Al3Ga5Sb8 (Amm2, No. 38) was studied in DFT (r2SCAN), where its unit cell volume equals 930.5 Å³ and its number of formula units Z equals 2. PbLi4O4 (Cmcm, No. 63) was studied in MACE-MPA-0 (machine-learned potential), where its unit cell volume equals 414.0 Å³ and its number of atoms in the cell equals 36. Au3Pd6Cr (P21/m, No. 11) was studied in DFT (r2SCAN), where its unit-cell volume (20 atoms) equals 313.8 Å³. Within DFT (r2SCAN), TaAlSi (Fdd2) is found to have a unit cell volume of 368.2 Å³ and a number of atoms in the cell of 24. AlInAsSb (R3m, No. 160) was studied in DFT (PBE), where its cell volume (hexagonal axes) equals 354.6 Å³, its number of formula units Z equals 3 and its volume per atom equals 29.55 Å³. scheelite-type VLuO4 (I41/a, No. 88) was studied in DFT (PBEsol), where its unit-cell volume equals 268.5 Å³ and its number of formula units Z equals 4. Within r2SCAN+rVV10, WSeS (P-3m1, No. 164) is found to have a conventional cell volume (6 atoms) of 117.8 Å³. Lu2O2Se (P-3m1, No. 164) was studied in PET-MAD-S 1.6 (machine-learned potential), where its cell volume equals 80.84 Å³, its number of formula units Z equals 1 and its volume per atom equals 16.17 Å³. Within TPSS, face-centered cubic Cu is found to have a cell volume V of 46.13 Å³, a number of atoms in the cell of 4 and a volume per atom of 11.53 Å³. alpha-BeI2 (Ibam, No. 72) was studied in rev-vdW-DF2, where its unit cell volume (12 atoms) equals 409.0 Å³. Within DFT (PBEsol), NiAgHf2 (Amm2, No. 38) is found to have a unit-cell volume of 140.3 Å³, a number of atoms in the cell of 8 and a volume per atom of 17.53 Å³. Y2Te2S (Pnma) was studied in r2SCAN+rVV10, where its volume of the conventional unit cell equals 589.4 Å³, its number of formula units Z equals 4 and its volume per atom equals 29.47 Å³. Within PBE+U, Cr4NaF13 (I-4, No. 82) is found to have a cell volume of 415.1 Å³, a number of atoms in the cell of 36 and a volume per atom of 11.53 Å³. ZnLa (Pm-3m, No. 221) was studied in DFT (LDA), where its conventional cell volume equals 48.35 Å³ and its number of atoms in the cell equals 2. Within DFT (PBEsol), SnHgLu (F-43m, No. 216) is found to have a unit cell volume (Z = 4) of 311.7 Å³. Within PET-OMAD-S+D3(BJ) (machine-learned potential), ordered Ga0.5Al0.5Sb (P-4m2, No. 115) is found to have a cell volume (8 atoms) of 222.8 Å³. C15 CaAl2 (Fd-3m) was studied in DFT (PBEsol), where its unit cell volume equals 501.2 Å³, its number of formula units Z equals 8 and its volume per atom equals 20.88 Å³. Within DFT (r2SCAN), Li3MgO5P (Pna21, No. 33) is found to have a unit cell volume of 410.0 Å³ and a number of formula units Z of 4. VTe (P4/nmm, No. 129) was studied in r2SCAN+rVV10, where its volume of the conventional unit cell (Z = 2) equals 102.3 Å³. Within SevenNet-l3i5 (machine-learned potential), AlRu3Nb2 (Cmmm, No. 65) (remark: doubtful: it relaxed to a cell whose proportions differ from the given one's by over 8%) is found to have a conventional cell volume of 183.7 Å³ and a number of formula units Z of 2. Within hybrid DFT (HSE06), CaSrCsO6I (R3, No. 146) is found to have a volume of the unit cell (hexagonal axes, 30 atoms) of 513.1 Å³. Within PET-OMat-S (machine-learned potential), AlInN2 (R-3m, No. 166) is found to have a cell volume V (hexagonal axes) of 128.3 Å³, a number of formula units Z of 3 and a volume per atom of 10.70 Å³. SnPb2SSe2 (Imm2, No. 44) was studied in mBEEF, where its unit cell volume equals 339.6 Å³ and its number of formula units Z equals 2. Within DFT (r2SCAN), VAlO4 (C2/m, No. 12) is found to have a conventional cell volume (24 atoms) of 254.7 Å³ and a volume per atom of 10.61 Å³. Nb3B2 (P4/mbm, No. 127) was studied in PET-OMAD-S (machine-learned potential), where its volume of the conventional unit cell (10 atoms) equals 124.5 Å³. FeNi2Se4 (C2/m, No. 12) was studied in DFT (r2SCAN), where its unit cell volume equals 250.0 Å³, its number of atoms in the cell equals 14 and its volume per atom equals 17.86 Å³. Within DFT (LDA), LuHf2Zr (Pmm2) is found to have a unit cell volume (Z = 1) of 88.13 Å³. Within OFR2, Zr4P (Pm-3m, No. 221) is found to have a unit-cell volume (5 atoms) of 116.4 Å³. MgSc2Ba (Fm-3m, No. 225) was studied in hybrid DFT (HSE06), where its volume of the unit cell equals 476.0 Å³ and its number of formula units Z equals 4. Within DFT (r2SCAN), K2Mg5In3 (I4/mmm) is found to have a unit cell volume of 579.2 Å³, a number of atoms in the cell of 20 and a volume per atom of 28.96 Å³. Cu2CdSnSe2S2 (Fmm2) was studied in hybrid DFT (HSE06), where its cell volume (32 atoms) equals 740.1 Å³. Within DFT (r2SCAN), RuSrSe3 (Pnma, No. 62) is found to have a unit-cell volume (20 atoms) of 449.1 Å³ and a volume per atom of 22.46 Å³.